Calculated properties

Q: What does r2SCAN+D3(BJ) give for BrGeH3 in Cmc21?
A: The cell volume (20 atoms) is 346.5 Å³ and the volume per atom is 17.33 Å³.

Q: What does r2SCAN give for Al2Fe2Os2TiW in I-42d?
A: The unit cell volume (Z = 4) is 425.9 Å³ and the volume per atom is 13.31 Å³.

Q: What does WC give for Cu2GaTi in F-43m?
A: The volume of the conventional unit cell (16 atoms) is 212.4 Å³ and the volume per atom is 13.27 Å³.

Task: estimate the PET-OMat-S (machine-learned potential) result for MoSi6W2 in Immm.
Answer: volume of the conventional unit cell 245.6 Å³ and number of atoms in the cell 18

Task: estimate the r2SCAN result for β-thorium(IV) silicate.
Answer: unit cell volume 298.6 Å³ and number of formula units Z 4

Task: estimate the SevenNet-0+D3(BJ) (machine-learned potential) result for CdHg5Se3S3 in Pm.
Answer: cell volume 331.6 Å³ and number of formula units Z 1

Task: estimate the r2SCAN+rVV10 result for AgKTe3Zr in P21/m.
Answer: unit-cell volume 367.0 Å³ and number of formula units Z 2

Q: What does SOGGA give for TiPt2In in P4/mmm?
A: The unit cell volume (4 atoms) is 65.13 Å³.

Q: What does r2SCAN give for B2HoMoSi in P21/m?
A: The cell volume is 129.9 Å³ and the number of atoms in the cell is 10.

Q: What does r2SCAN+rVV10 give for BrFSn in Pnma?
A: The cell volume V is 290.6 Å³ and the number of atoms in the cell is 12.

Task: estimate the r2SCAN result for chalcopyrite CdGeAs2 in I-42d.
Answer: unit cell volume 403.4 Å³ and number of formula units Z 4

Q: What does r2SCAN+rVV10 give for Cs2HgSe4Sn in P-1?
A: The unit cell volume (Z = 2) is 578.4 Å³.

Task: estimate the r2SCANh result for C15 NbCr2 in Fd-3m.
Answer: conventional cell volume 327.1 Å³ and number of atoms in the cell 24

Q: What does LAK give for Ga2Y in P6/mmm?
A: The unit cell volume is 64.40 Å³ and the number of atoms in the cell is 3.

Q: What does r2SCAN give for Cs2MgCl4 in Pnma?
A: The cell volume V (Z = 4) is 979.2 Å³ and the volume per atom is 34.97 Å³.

Task: estimate the PBEsol result for AlGaIn2Se6 in P-6m2.
Answer: unit cell volume (10 atoms) 243.4 Å³